At the PET-OMAD, anharmonic (SCPH), on a structure that the potential relaxed and DFT didn't level, AgPb3BiTe5 (R3m) (temperature: 600) shows a vibrational free energy at 600 K by SCPH in a learned potential of -286.2 meV per atom, a vibrational entropy at 600 K by SCPH in a learned potential of 708 J/(mol K) and a temperature from which it is stable by SCPH in a learned potential of 0.0 K.